| compound | symmetry | case | method | result |
|---|---|---|---|---|
| Ir | - | (0001) film, about 13 Å thick, with Pd for the outermost Ir | PBEsol | average nearest-neighbor distance 2.676 Å; thickness d from the bottommost to the topmost atom 11.02 Å; distance from a substituent to the closest unsubstituted atom of the slab 2.730 Å |
| (001) marcasite-type NiSe2 surface | Pnnm, no. 58 | 9.1 Å film | r2SCAN | average nearest-neighbor distance 2.342 Å; film thickness t from the outermost nuclear positions 7.288 Å; minimum interatomic distance 2.245 Å |
| (001) monoclinic MgV2O6 surface | C2/c, no. 15 | 8.1 Å film | r2SCAN | average nearest-neighbor distance 1.701 Å; film thickness t from the outermost nuclear positions 8.322 Å; minimum interatomic distance 1.576 Å |
| tetragonal BaScSiF | P4/nmm, no. 129 | +1.5% biaxial strain in the (100) plane, other dimensions held | HSE06 | average nearest-neighbor distance 2.704 Å; minimum distance from Ba to its nearest neighbors 2.700 Å; first-shell Ba bond distance (max.) 2.728 Å |